| compound | symmetry | functional | remark | result |
|---|---|---|---|---|
| orthorhombic RbAuSe | Pmma | r²SCAN+rVV10 | - | unit-cell volume 186.4 Å³; number of atoms in the cell 6 |
| RuAl | R-3m | DFT-LDA | - | cell volume (hexagonal axes) 77.55 Å³; number of atoms in the cell 6 |
| triclinic CuAlCOCl4 | P-1 | rVV10 | - | unit cell volume 366.5 Å³; number of formula units Z 2; volume per atom 22.91 Å³ |
| tetragonal Pd7In | I4/mmm | MACE-MPA-0 (machine-learned potential) | - | unit cell volume 256.2 Å³; number of atoms in the cell 16 |
| cubic YbPt | Pm-3m | DFT (PBEsol) | - | unit cell volume 37.36 Å³; number of atoms in the cell 2 |
| monoclinic GeSi2O6 | C2 | DFT (PBEsol) | - | unit cell volume 235.5 Å³; number of formula units Z 2; volume per atom 13.08 Å³ |
| LiCaTa2O6F | Imma | r2SCAN meta-GGA | - | unit cell volume 555.7 Å³; number of atoms in the cell 44 |
| orthorhombic TaTe3Se | Ama2 | SevenNet-l3i5 (machine-learned potential) | - | conventional cell volume (20 atoms) 590.3 Å³ |
| SnC | P63mc | DFT (PBEsol) | - | conventional cell volume 127.4 Å³; number of atoms in the cell 8; volume per atom 15.92 Å³ |
| B2 InY | - | optB88-vdW | - | cell volume V 53.13 Å³; number of formula units Z 1 |
| Nowotny–Juza LiZnN | - | PBE+D3 | - | unit cell volume 115.8 Å³; number of atoms in the cell 12 |
| orthorhombic CsRbPdSe2 | Imm2 | DFT (PBEsol) | - | unit cell volume (Z = 2) 300.1 Å³ |
| monoclinic MgZr2N | C2/m | r2SCAN meta-GGA | doubtful | unit cell volume (8 atoms) 144.4 Å³ |
| tetragonal CdAs2 | P4_32_12 | r²SCAN-L | - | unit-cell volume 668.9 Å³; number of formula units Z 8 |
| Y3ScPt4Ag4 | Cm | r2SCAN meta-GGA | - | unit cell volume 475.6 Å³; number of atoms in the cell 24; volume per atom 19.82 Å³ |
| rhombohedral Ba3V2O8 | R-3m | AM05 | - | volume of the unit cell (hexagonal axes, Z = 3) 612.0 Å³ |
| trigonal PdIr2Si2 | P-3m1 | HSE06 hybrid DFT | - | cell volume V 71.40 Å³; number of atoms in the cell 5; volume per atom 14.28 Å³ |
| KNbS3 | Amm2 | DFT (PBEsol) | - | unit cell volume 228.6 Å³; number of atoms in the cell 10 |
| orthorhombic TiNbPd8 | Pmm2 | r2SCAN meta-GGA | - | volume of the unit cell 300.8 Å³; number of atoms in the cell 20; volume per atom 15.04 Å³ |
| tetragonal CaNiCuSi2 | I-4m2 | r2SCAN meta-GGA | - | volume of the unit cell 155.6 Å³; number of formula units Z 2 |
| cubic Y3InO | Pm-3m | DFT-LDA | - | cell volume V 101.1 Å³; number of formula units Z 1; volume per atom 20.22 Å³ |
| tetragonal BaCuPF | P4/nmm | WC | - | unit-cell volume (Z = 2) 151.0 Å³ |
| M'-fergusonite ErTaO4 | - | DFT (PBEsol) | - | conventional cell volume 144.4 Å³; number of formula units Z 2 |
| tetragonal MgHgGe2P4 | I-4 | r²SCAN+rVV10 | - | unit cell volume 351.4 Å³; number of atoms in the cell 16 |